| crystal | symmetry | theory | size of the spin polarisation at Fermi level [%] |
|---|---|---|---|
| tetragonal PtIr2O6 | P4_2/mnm | r2SCAN meta-GGA | 17 |